Computed values

Task: estimate the r2SCAN result for IrCuZn4 (space group Cmcm).
Answer: orbital-resolved DOS at EF for Ir 5d (eV⁻¹ per Ir atom) 0.39, orbital-resolved DOS at EF for Cu 3d (eV⁻¹ per Cu atom) 0.062 and orbital-resolved DOS at EF for Zn 3d (eV⁻¹ per Zn atom) 0.007

Q: What does rVV10 give for CdI2-type S₂Si (space group P-3m1, trigonal) (uniaxial strain ε = +0.5% along [11-20])?
A: The lowest optical phonon frequency at Γ (imaginary shown as negative) is 220.7 cm-1.

Q: What does r2SCAN give for WTiSiGe3 (space group Amm2)?
A: The EPC constant λ is 0.328 and the electron mean free path at 300 K is 9.735 nm.

Task: estimate the r2SCAN result for Hf5Ru6Ga (space group Immm).
Answer: formation energy per atom -0.81 eV per atom

Q: What does r2SCAN give for InZr4N3 (space group P63/mmc)?
A: The interband ε2 averaged over 800–2500 nm is 48.

Q: What does r2SCAN+rVV10 give for GeOS₄V₃ (space group Amm2, orthorhombic)?
A: The volume per atom is 15.3 Å³ per atom.

Q: What does r2SCAN give for Zn3BeS4 (space group I-42m)?
A: The CBM effective mass is 0.25 mₑ.

Task: estimate the r2SCAN result for Al₂Ba₂O₇ (space group C2, monoclinic) (without spin polarization).
Answer: calculated Eg^dir 3.97 eV